Simulation summary

- orthorhombic NaCoBr3 in Ama2: r2SCAN+U+rVV10 electron effective mass m* (in-plane) 11 m0, electron effective mass mn* (density of states) 13 m0, Nc at room temperature 1.2e+21 per cm³, energy separation to the next conduction band of the same spin 0.00 eV, effective mass (holes) 2.7 m0, in-plane hole effective mass m*h,∥ 1.8 m0
- cubic Sr6In2N in Fm-3m: r²SCAN electron population outside the atomic regions per formula unit 0.48
- monoclinic Zr2Ni6Si in C2/m: r²SCAN elastic stiffness constant C11 330 GPa, elastic stiffness constant C12 134 GPa, elastic stiffness constant C13 133 GPa, elastic stiffness constant C22 350 GPa, elastic stiffness constant C23 124 GPa, elastic stiffness constant C33 330 GPa
- orthorhombic CdPH in Ama2: HSE calculated direct band gap 1.44 eV, calculated band gap with SOC 0.79 eV
- LiAlS2 in P-3m1: PET-OMAD-S (machine-learned potential) (remark: without LO-TO splitting) highest-frequency Γ mode without LO–TO splitting 489 1/cm
- tetragonal BiGaO2S in P4mm: GGA-PBEsol θD from the mean sound velocity 331.1 K
- orthorhombic CsNaSb2 in Pnma: r2SCAN+rVV10 Sb-5s N(EF) per eV per Sb atom 0.024, Sb-5p N(EF) per eV per Sb atom 0.26
- triclinic CuCm2(SO4)2(TeO3)2 in P-1: r2SCAN+U formation energy relative to the convex hull 0.0 meV/atom, crystal density 6.22 g/cm3, total magnetic moment 0.00 μB per formula unit, formation enthalpy with spin-orbit coupling -2.001 eV atom⁻¹
- monoclinic Cr2TiSe4 in Cm: r²SCAN average atomic basin volume of chromium from Bader analysis 11.4 Å3, average atomic basin volume of titanium from Bader analysis 10.3 Å3, average atomic basin volume of selenium from Bader analysis 27.2 Å3
- DyPtSn in P-62m: r²SCAN optical dielectric constant (real part, 633 nm) 2.2, absorptive part ε2 of the complex permittivity for 633 nm light 22
- trigonal NdCrTeO6 in P-31c: r2SCAN+U bulk modulus divided by modulus of rigidity 2.21, longitudinal sound velocity 6.45 km s⁻¹, shear sound velocity 3.43 km s⁻¹, average sound velocity 3.83 km s⁻¹, T_Debye 484 K, minimum lattice thermal conductivity κ_min 1.3 W/(m·K)
- rhombohedral CuZn5 in R32: r²SCAN lowest ω_opt(Γ) (< 0 if imaginary) 100.3 1/cm
- KSc(SeO3)2 in Pnma: r²SCAN electron effective mass along the b axis 2.4 m0, electron effective mass along c 4.8 m0, electron effective mass along [100] 8.2 m0
- Fe(H3PO4)2(H2PO4)2 in P-1: r2SCAN+U+rVV10 calculated direct band gap 3.74 eV
- Ta3FeRu2 in Cmmm: r²SCAN DOS at the Fermi level (SOC included) 0.48 per eV per atom, atomization energy per atom with SOC 6.87 eV atom⁻¹
- monoclinic TlCuHgS2 in P2/c: r2SCAN+rVV10 average atomic basin volume of thallium from Bader analysis 29.6 Å3, average atomic basin volume of copper from Bader analysis 16.4 Å3, average atomic basin volume of mercury from Bader analysis 22.8 Å3, average atomic basin volume of sulfur from Bader analysis 25.8 Å3